La2MgCrO6 (lanthanum magnesium chromium oxide) (C2/m) was studied in r2SCAN with spin–orbit coupling, where its Cr orbital moment for magnetization along the b axis equals -0.034 μ_B.
NbMnIr2 (P4/mmm) was studied in r2SCAN with spin–orbit coupling, where its m_orb(Mn) for M ∥ c equals 0.056 μ_B.
Pt2CoGa intermetallic (P4/mmm) was studied in r2SCAN with spin–orbit coupling, where its m_orb(Co) for M ∥ c equals 0.099 μ_B.
SrCoNiAs2 (strontium cobalt nickel arsenide) (I-4m2) was studied in r2SCAN with spin–orbit coupling, where its m_orb(Co) for M ∥ c equals 0.057 μ_B, its m_orb(Ni) for M ∥ c equals 0.018 μ_B, its m_orb(Co) for M ∥ a equals 0.062 μ_B and its m_orb(Ni) for M ∥ a equals 0.007 μ_B.
LaCo2In intermetallic (Pmma) was studied in r2SCAN with spin–orbit coupling, where its In orbital moment for magnetization along the b axis equals 0.000 μ_B.
MnIr2 intermetallic (Pnma) was studied in r2SCAN with spin–orbit coupling, where its m_orb(Mn) for M ∥ c equals 0.073 μ_B and its Mn orbital moment for magnetization along the b axis equals 0.072 μ_B.
Within r2SCAN with spin–orbit coupling, Sc4FeIr3 intermetallic (I4/mmm) is found to have an orbital moment μ_L of Fe with magnetisation parallel to [110] of 0.055 μ_B.
Within r2SCAN with spin–orbit coupling, ZrNbMn2 intermetallic (P4/mmm) is found to have a m_orb(Nb) for M ∥ c of -0.025 μ_B and a m_orb(Nb) for M ∥ a of -0.026 μ_B.
Within r2SCAN with spin–orbit coupling, SnVSe2 (tin vanadium selenide) (P63/mmc) is found to have a m_orb(V) for M ∥ a of -0.009 μ_B.
Ti2Fe2Ni2GaAl (P-4m2) was studied in r2SCAN with spin–orbit coupling, where its m_orb(Ni) for M ∥ c equals 0.018 μ_B and its m_orb(Ni) for M ∥ a equals 0.010 μ_B.
FeCu2 intermetallic (I4/mmm) was studied in r2SCAN with spin–orbit coupling, where its m_orb(Fe) for M ∥ c equals 0.050 μ_B, its m_orb(Cu) for M ∥ c equals 0.004 μ_B and its m_orb(Cu) for M ∥ a equals 0.004 μ_B.
Pt2MnSi (platinum manganese silicide) (Cmcm) was studied in r2SCAN with spin–orbit coupling, where its m_orb(Pt) for M ∥ c equals 0.007 μ_B and its m_orb(Si) for M ∥ c equals 0.003 μ_B.
Within r2SCAN with spin–orbit coupling, Ba4Fe2PtO10 (barium iron platinum oxide) (Cmce) is found to have a m_orb(Pt) for M ∥ a of -0.006 μ_B and a m_orb(Pt) for M ∥ c of 0.000 μ_B.
Within r2SCAN with spin–orbit coupling, Hf4MnPd (P4/mmm) is found to have a m_orb(Mn) for M ∥ c of -0.069 μ_B, a m_orb(Pd) for M ∥ c of -0.001 μ_B and a m_orb(Pd) for M ∥ a of 0.005 μ_B.
Rb3MnH6 (rubidium manganese hydride) (Fm-3m) was studied in r2SCAN with spin–orbit coupling, where its orbital moment μ_L of Mn with magnetisation parallel to [1 1 −1] equals 0.072 μ_B and its orbital moment μ_L of Mn with magnetisation parallel to [1 −1 0] equals 0.015 μ_B.
ScMnRuAl (F-43m) was studied in r2SCAN with spin–orbit coupling, where its orbital moment μ_L of Sc with magnetisation parallel to [1 −1 1] equals 0.000 μ_B and its orbital moment μ_L of Sc with magnetisation parallel to [110] equals -0.002 μ_B.
NiPd (R-3m) was studied in r2SCAN with spin–orbit coupling, where its m_orb(Ni) for M ∥ c equals 0.062 μ_B, its m_orb(Pd) for M ∥ c equals 0.012 μ_B and its m_orb(Ni) for M ∥ a equals 0.064 μ_B.
HfNiRh4Zn2 intermetallic (P4/mmm) was studied in r2SCAN with spin–orbit coupling, where its m_orb(Hf) for M ∥ c equals -0.005 μ_B, its m_orb(Ni) for M ∥ c equals 0.097 μ_B and its m_orb(Ni) for M ∥ a equals 0.091 μ_B.
Within r2SCAN with spin–orbit coupling, ZrCo intermetallic (Cmcm) is found to have a m_orb(Zr) for M ∥ a of 0.000 μ_B, a m_orb(Co) for M ∥ a of 0.039 μ_B and a Co orbital moment for magnetization along the b axis of 0.046 μ_B.
Within r2SCAN with spin–orbit coupling, VMoSe4 (vanadium molybdenum selenide) (P-6m2) is found to have a m_orb(V) for M ∥ c of -0.008 μ_B and a m_orb(V) for M ∥ a of 0.004 μ_B.
Within r2SCAN with spin–orbit coupling, Ni4Rh5 (I4/mmm) is found to have a m_orb(Ni) for M ∥ c of 0.050 μ_B and a m_orb(Ni) for M ∥ a of 0.055 μ_B.
Within r2SCAN with spin–orbit coupling, Hf2Co3Ni4 intermetallic (Fmmm) is found to have a m_orb(Hf) for M ∥ c of -0.006 μ_B, a m_orb(Ni) for M ∥ c of 0.005 μ_B and a m_orb(Ni) for M ∥ a of 0.010 μ_B.
Within r2SCAN with spin–orbit coupling, Y2MnIr4Si3 (yttrium manganese iridium silicide) (P-4m2) is found to have a m_orb(Mn) for M ∥ c of 0.011 μ_B and an orbital moment μ_L of Mn with magnetisation parallel to [110] of 0.013 μ_B.
Sc2CoPdC (scandium cobalt palladium carbide) (P4/mmm) was studied in r2SCAN with spin–orbit coupling, where its m_orb(Co) for M ∥ c equals 0.048 μ_B.